Calculated properties

[r2SCAN+rVV10] SrLaAgTe3 (Pnma), temperature: 300: phonon thermal conductivity κ_ph in the direction where it is highest, from the Boltzmann equation with r2SCAN at room temperature = 1.47 W m-1 K-1, average LTC at room temperature excluding isotope scattering, from r2SCAN Boltzmann transport calculations = 1.05 W m-1 K-1, r2SCAN BTE 4ph share of heat-carrying phonon scattering at room temperature = 9.0 %, cutoff MFP giving half of the total lattice thermal conductivity at room temperature by the BTE with the r2SCAN meta-GGA = 17.5 nm, κ_lat along the a axis at room temperature from the phonon Boltzmann equation in r2SCAN = 0.94 W m-1 K-1, κ_L along b at room temperature (r2SCAN, phonon BTE) = 1.47 W m-1 K-1
[r2SCAN+rVV10] ZnTe (F4̄3m), temperature: 300: phonon thermal conductivity κ_ph in the direction where it is highest, from the Boltzmann equation with r2SCAN at room temperature = 20.56 W m-1 K-1, average LTC at room temperature excluding isotope scattering, from r2SCAN Boltzmann transport calculations = 21.50 W m-1 K-1, 4-phonon to total scattering rate ratio τ_4ph⁻¹/τ_tot⁻¹ for heat-carrying modes at room temperature (r2SCAN with dispersion correction) = 26.8 %, cutoff MFP giving half of the total lattice thermal conductivity at room temperature by the BTE with the r2SCAN meta-GGA = 457.7 nm, κ_lat along the a axis at room temperature from the phonon Boltzmann equation in r2SCAN = 20.56 W m-1 K-1, κ_L along b at room temperature (r2SCAN, phonon BTE) = 20.56 W m-1 K-1; vs experimental value: thermal conductivity 0.18 W/(cm K) (cubic, 300 K)
[r2SCAN+rVV10] B₂S₂O₉ (C2): phonon thermal conductivity κ_ph in the direction where it is highest, from the Boltzmann equation with r2SCAN at room temperature = 16.82 W m-1 K-1
[DFT-r2SCAN] ZrHf₂N₄ (Cmcm): phonon thermal conductivity κ_ph in the direction where it is highest, from the Boltzmann equation with r2SCAN at room temperature = 19.88 W m-1 K-1
[DFT-r2SCAN] Y₂O₄ (C2/m): phonon thermal conductivity κ_ph in the direction where it is highest, from the Boltzmann equation with r2SCAN at room temperature = 18.72 W m-1 K-1
[DFT-r2SCAN] Ca2Zr3O8 (C2/m): phonon thermal conductivity κ_ph in the direction where it is highest, from the Boltzmann equation with r2SCAN at room temperature = 7.73 W m-1 K-1
[DFT-r2SCAN] pseudobrookite TiSc₂O₅, temperature: 300: phonon thermal conductivity κ_ph in the direction where it is highest, from the Boltzmann equation with r2SCAN at room temperature = 9.75 W m-1 K-1, average LTC at room temperature excluding isotope scattering, from r2SCAN Boltzmann transport calculations = 9.23 W m-1 K-1, r2SCAN BTE 4ph share of heat-carrying phonon scattering at room temperature = 7.6 %, cutoff MFP giving half of the total lattice thermal conductivity at room temperature by the BTE with the r2SCAN meta-GGA = 44.2 nm, κ_lat along the a axis at room temperature from the phonon Boltzmann equation in r2SCAN = 9.65 W m-1 K-1, κ_L along b at room temperature (r2SCAN, phonon BTE) = 8.25 W m-1 K-1
[r2SCAN+rVV10] PbY₂Te (P4/mmm), temperature: 300 (remark: without scattering by electrons; metallic, and in good metals electrons carry most of the heat; the lattice part leaves out scattering by electrons, so may be too high): phonon thermal conductivity κ_ph in the direction where it is highest, from the Boltzmann equation with r2SCAN at room temperature = 21.20 W m-1 K-1, average LTC at room temperature excluding isotope scattering, from r2SCAN Boltzmann transport calculations = 21.05 W m-1 K-1, κ_lat along the a axis at room temperature from the phonon Boltzmann equation in r2SCAN = 20.41 W m-1 K-1, κ_L along b at room temperature (r2SCAN, phonon BTE) = 20.41 W m-1 K-1, κ_L along c at room temperature (r2SCAN-BTE) = 21.20 W m-1 K-1